Calculations on V4C2PS in P-6m2 with r²SCAN yield a ΔE_hull of 65 meV per atom, an atomisation energy per atom of 5.84 eV/atom, a DOS at the Fermi level of 0.53 per eV per atom, a bare linear specific-heat coefficient γ_b of 10.08 mJ/(mol K²) and a density of 5.43 g cm⁻³.
With r2SCAN+rVV10, we obtain for Tl3Ce2PaS6 in C2/m, #12 a ΔE_hull of 95 meV per atom, an atomisation energy per atom of 4.96 eV/atom, a DOS at the Fermi level of 0.55 per eV per atom, a bare linear specific-heat coefficient γ_b of 15.7 mJ/(mol K²), a density of 6.55 g cm⁻³ and a formation enthalpy with spin-orbit coupling of -1.495 eV/atom.
With r²SCAN, we obtain for NiRhSi2 in P4mm a ΔE_hull of 94 meV per atom, an atomisation energy per atom of 5.42 eV/atom, a DOS at the Fermi level of 0.30 per eV per atom, a bare linear specific-heat coefficient γ_b of 2.80 mJ/(mol K²) and a density of 7.30 g cm⁻³.
With r²SCAN, we obtain for Mg2Ni3Ge in R-3m a ΔE_hull of 0.0 meV per atom, an atomisation energy per atom of 3.90 eV/atom, a DOS at the Fermi level of 0.38 per eV per atom, a bare linear specific-heat coefficient γ_b of 5.34 mJ/(mol K²) and a density of 6.12 g cm⁻³.
With r2SCAN+rVV10, we obtain for Cm2Sb in I4/mmm, #139 a ΔE_hull of 0.0 meV per atom, an atomisation energy per atom of 4.55 eV/atom, a DOS at the Fermi level of 0.63 per eV per atom, a bare linear specific-heat coefficient γ_b of 1.79 ×10⁻⁴ k_B/K per atom, a density of 11.65 g cm⁻³ and a total magnetic moment of 15.71 μB per formula unit.
Calculations on Sc3CoRh2 in P-3m1, #164 with r²SCAN yield a ΔE_hull of 7 meV per atom, an atomisation energy per atom of 5.43 eV/atom, a DOS at the Fermi level of 0.28 per eV per atom, a bare linear specific-heat coefficient γ_b of 4.02 mJ/(mol K²) and a density of 6.79 g cm⁻³.
Calculations on CoRuO4 in Pnc2, #30 with r2SCAN+U yield a ΔE_hull of 63 meV per atom, a DOS at the Fermi level of 0.36 per eV per atom, a bare linear specific-heat coefficient γ_b of 5.10 mJ/(mol K²) and a density of 6.10 g cm⁻³.
With r²SCAN, we obtain for Ba4SrMg in P4/mmm a ΔE_hull of 26 meV per atom, an atomisation energy per atom of 1.96 eV/atom, a DOS at the Fermi level of 0.97 per eV per atom, a bare linear specific-heat coefficient γ_b of 13.74 mJ/(mol K²) and a density of 3.17 g cm⁻³.
With r²SCAN, we obtain for DyFe2Ge2 in I4/mmm a ΔE_hull of 0.0 meV per atom, a DOS at the Fermi level of 0.32 per eV per atom, a bare linear specific-heat coefficient γ_b of 3.70 mJ/(mol K²), a density of 8.39 g cm⁻³ and a net magnetisation without the 4f contribution of 5.28 μB per formula unit.
With r²SCAN, we obtain for NaBi6O4(AsO4)4 in P-1, #2 a ΔE_hull of 12 meV per atom, an atomisation energy per atom of 4.10 eV/atom, a DOS at the Fermi level of 0.31 per eV per atom, a bare linear specific-heat coefficient γ_b of 22.9 mJ/(mol K²), a density of 7.09 g cm⁻³ and a formation enthalpy with spin-orbit coupling of -1.319 eV/atom.
Calculations on CaPdAu in Imma, #74 with r²SCAN yield a ΔE_hull of 2 meV per atom, an atomisation energy per atom of 3.95 eV/atom, a DOS at the Fermi level of 0.29 per eV per atom, a bare linear specific-heat coefficient γ_b of 2.07 mJ/(mol K²), a density of 9.56 g cm⁻³ and a formation enthalpy with spin-orbit coupling of -0.763 eV/atom.
Calculations on Pd3Ga7 in Im-3m, #229 with r²SCAN yield a ΔE_hull of 0.0 meV per atom, an atomisation energy per atom of 3.64 eV/atom, a DOS at the Fermi level of 0.20 per eV per atom, a bare linear specific-heat coefficient γ_b of 4.8 mJ/(mol K²) and a density of 7.92 g cm⁻³.
With r²SCAN, we obtain for Sc4Se5S in C2/m a ΔE_hull of 91 meV per atom, an atomisation energy per atom of 5.09 eV/atom, a DOS at the Fermi level of 0.04 per eV per atom, a bare linear specific-heat coefficient γ_b of 0.9 mJ/(mol K²) and a density of 4.23 g cm⁻³.
With r²SCAN, we obtain for Nb5Sb4 in I4/m, #87 a ΔE_hull of 0.0 meV per atom, an atomisation energy per atom of 5.07 eV/atom, a DOS at the Fermi level of 0.46 per eV per atom, a bare linear specific-heat coefficient γ_b of 9.72 mJ/(mol K²), a density of 8.18 g cm⁻³ and a formation enthalpy with spin-orbit coupling of -0.367 eV/atom. Experimentally, it has a density of 8.17 g/cm³.
Calculations on EuAu2GeSi in I4mm, #107 with r²SCAN yield a ΔE_hull of 0.0 meV per atom, an atomisation energy per atom of 4.08 eV/atom, a DOS at the Fermi level of 0.47 per eV per atom, a bare linear specific-heat coefficient γ_b of 5.50 mJ/(mol K²), a density of 10.75 g cm⁻³ and a formation enthalpy with spin-orbit coupling of -0.580 eV/atom.
With r²SCAN, we obtain for ScRh4Ge6 in I-42m, #121 a ΔE_hull of 65 meV per atom, an atomisation energy per atom of 5.00 eV/atom, a DOS at the Fermi level of 0.41 per eV per atom, a bare linear specific-heat coefficient γ_b of 10.6 mJ/(mol K²) and a density of 7.88 g cm⁻³.
With r²SCAN, we obtain for Zr6CuSb2 in P-62m, #189 a ΔE_hull of 0.0 meV per atom, an atomisation energy per atom of 5.37 eV/atom, a DOS at the Fermi level of 0.77 per eV per atom, a bare linear specific-heat coefficient γ_b of 16.29 mJ/(mol K²), a density of 7.28 g cm⁻³ and a formation enthalpy with spin-orbit coupling of -0.580 eV/atom.
Calculations on Sc8Ru2Ga in Imm2, #44 with r²SCAN yield a ΔE_hull of 28 meV per atom, an atomisation energy per atom of 4.73 eV/atom, a DOS at the Fermi level of 0.73 per eV per atom, a bare linear specific-heat coefficient γ_b of 18.9 mJ/(mol K²) and a density of 4.62 g cm⁻³.
With r²SCAN, we obtain for La3PdGe2 in Pnma, #62 a ΔE_hull of 7 meV per atom, an atomisation energy per atom of 4.90 eV/atom, a DOS at the Fermi level of 0.37 per eV per atom, a bare linear specific-heat coefficient γ_b of 5.22 mJ/(mol K²) and a density of 6.73 g cm⁻³.
With r²SCAN, we obtain for Cu4Au4In in I4/m a ΔE_hull of 63 meV per atom, an atomisation energy per atom of 3.56 eV/atom, a DOS at the Fermi level of 0.22 per eV per atom, a bare linear specific-heat coefficient γ_b of 4.68 mJ/(mol K²), a density of 13.71 g cm⁻³ and a formation enthalpy with spin-orbit coupling of -0.047 eV/atom.
With r²SCAN, we obtain for Ca2B5 in C2/c, #15 a ΔE_hull of 13 meV per atom, an atomisation energy per atom of 5.42 eV/atom, a DOS at the Fermi level of 0.29 per eV per atom, a bare linear specific-heat coefficient γ_b of 4.69 mJ/(mol K²) and a density of 2.42 g cm⁻³.
Calculations on CrCo2Ni5 in Pbam, #55 with r²SCAN yield a ΔE_hull of 92 meV per atom, an atomisation energy per atom of 4.45 eV/atom, a DOS at the Fermi level of 1.10 per eV per atom, a bare linear specific-heat coefficient γ_b of 20.72 mJ/(mol K²) and a density of 8.82 g cm⁻³.
Calculations on Ba8Ag2AuN in P2/m, #10 with r²SCAN yield a ΔE_hull of 66 meV per atom, an atomisation energy per atom of 2.84 eV/atom, a DOS at the Fermi level of 0.75 per eV per atom, a bare linear specific-heat coefficient γ_b of 21.4 mJ/(mol K²), a density of 4.68 g cm⁻³ and a formation enthalpy with spin-orbit coupling of -0.319 eV/atom.
With r²SCAN, we obtain for CrNi6In in P4/mmm, #123 a ΔE_hull of 48 meV per atom, an atomisation energy per atom of 4.23 eV/atom, a DOS at the Fermi level of 0.99 per eV per atom, a bare linear specific-heat coefficient γ_b of 18.64 mJ/(mol K²) and a density of 9.17 g cm⁻³.